{"formula": "Y3Al3Ge2", "sg": "Cmcm", "xc": "r2SCAN meta-GGA", "yttrium 4d density of states at the Fermi energy per eV per yttrium atom": 0.66, "aluminum 3p density of states at the Fermi energy per eV per aluminum atom": 0.22, "germanium 4s density of states at the Fermi energy per eV per germanium atom": 0.024, "germanium 4p density of states at the Fermi energy per eV per germanium atom": 0.12}
{"formula": "La5Pb3P", "sg": "P63/mcm", "xc": "r2SCAN meta-GGA", "lanthanum 5d density of states at the Fermi energy per eV per lanthanum atom": 0.22, "lanthanum 4f density of states at the Fermi energy per eV per lanthanum atom": 0.012, "lead 6s density of states at the Fermi energy per eV per lead atom": 0.003, "lead 6p density of states at the Fermi energy per eV per lead atom": 0.059, "phosphorus 3p density of states at the Fermi energy per eV per phosphorus atom": 0.018}
{"formula": "ordered SrIn0.8Al0.2", "sg": "P4/mmm", "xc": "r2SCAN meta-GGA", "strontium 4d density of states at the Fermi energy per eV per strontium atom": 0.37, "indium 5s density of states at the Fermi energy per eV per indium atom": 0.043, "indium 5p density of states at the Fermi energy per eV per indium atom": 0.57, "aluminum 3p density of states at the Fermi energy per eV per aluminum atom": 0.58}
{"formula": "Zr2Pt9Ag", "sg": "P4/mmm", "xc": "r2SCAN meta-GGA", "zirconium 4d density of states at the Fermi energy per eV per zirconium atom": 0.29, "platinum 5d density of states at the Fermi energy per eV per platinum atom": 0.71, "silver 4d density of states at the Fermi energy per eV per silver atom": 0.18}
{"formula": "Nb3VGa2C2", "sg": "P3m1", "xc": "r2SCAN meta-GGA", "niobium 4d density of states at the Fermi energy per eV per niobium atom": 0.66, "vanadium 3d density of states at the Fermi energy per eV per vanadium atom": 1.15, "gallium 4s density of states at the Fermi energy per eV per gallium atom": 0.004, "gallium 4p density of states at the Fermi energy per eV per gallium atom": 0.15, "carbon 2p density of states at the Fermi energy per eV per carbon atom": 0.063}
{"formula": "RhAgSn4", "sg": "I4/mcm", "xc": "r2SCAN meta-GGA", "rhodium 4d density of states at the Fermi energy per eV per rhodium atom": 0.43, "silver 4d density of states at the Fermi energy per eV per silver atom": 0.053, "tin 5s density of states at the Fermi energy per eV per tin atom": 0.091, "tin 5p density of states at the Fermi energy per eV per tin atom": 0.22}
{"formula": "LuUCu4Si4", "sg": "P4/mmm", "xc": "r2SCAN meta-GGA", "lutetium 5d density of states at the Fermi energy per eV per lutetium atom": 0.35, "lutetium 4f density of states at the Fermi energy per eV per lutetium atom": 0.001, "uranium 6d density of states at the Fermi energy per eV per uranium atom": 0.28, "uranium 5f density of states at the Fermi energy per eV per uranium atom": 1.40, "copper 3d density of states at the Fermi energy per eV per copper atom": 0.062, "silicon 3p density of states at the Fermi energy per eV per silicon atom": 0.16}
{"formula": "CoNiPt", "sg": "Imm2", "xc": "r2SCAN meta-GGA", "cobalt 3d density of states at the Fermi energy per eV per cobalt atom": 0.87, "nickel 3d density of states at the Fermi energy per eV per nickel atom": 0.65, "platinum 5d density of states at the Fermi energy per eV per platinum atom": 0.31}
{"formula": "ordered W0.75Mo0.25", "sg": "R-3m", "xc": "r2SCAN meta-GGA", "tungsten 5d density of states at the Fermi energy per eV per tungsten atom": 0.34, "molybdenum 4d density of states at the Fermi energy per eV per molybdenum atom": 0.42}
{"formula": "Hf3Fe2Ga6", "sg": "Pmmn", "xc": "r2SCAN meta-GGA", "hafnium 5d density of states at the Fermi energy per eV per hafnium atom": 0.57, "iron 3d density of states at the Fermi energy per eV per iron atom": 0.56, "gallium 4s density of states at the Fermi energy per eV per gallium atom": 0.015, "gallium 4p density of states at the Fermi energy per eV per gallium atom": 0.14}
{"formula": "CsCl-type LuZn", "xc": "r2SCAN meta-GGA", "lutetium 5d density of states at the Fermi energy per eV per lutetium atom": 0.98, "lutetium 4f density of states at the Fermi energy per eV per lutetium atom": 0.001, "zinc 3d density of states at the Fermi energy per eV per zinc atom": 0.019}
{"formula": "Ba3Pd6Sb2As", "sg": "P-3m1", "xc": "r2SCAN+rVV10", "barium 5d density of states at the Fermi energy per eV per barium atom": 0.27, "palladium 4d density of states at the Fermi energy per eV per palladium atom": 0.43, "antimony 5s density of states at the Fermi energy per eV per antimony atom": 0.009, "antimony 5p density of states at the Fermi energy per eV per antimony atom": 0.84, "arsenic 4s density of states at the Fermi energy per eV per arsenic atom": 0.007, "arsenic 4p density of states at the Fermi energy per eV per arsenic atom": 0.56}